Computed values

Mg2Rh3Al (Cmmm) by r²SCAN => shortest Rh–Al bond length 2.56 angstrom, shortest Mg–Rh bond length 2.64 angstrom
tetragonal AgCuOTe (P4/nmm) by r²SCAN => shortest Cu–O bond length 1.93 angstrom, shortest Ag–Te bond length 2.90 angstrom
orthorhombic CsPtUO$_6$ (Imma) by r²SCAN => shortest Pt–O bond length 1.93 angstrom, shortest U–O bond length 2.04 angstrom, shortest Cs–O bond length 3.25 angstrom
Ag2AuSnTe4 (I-42m) by r2SCAN+rVV10 => shortest Au–Te bond length 2.70 angstrom, shortest Ag–Te bond length 2.74 angstrom, shortest Sn–Te bond length 2.80 angstrom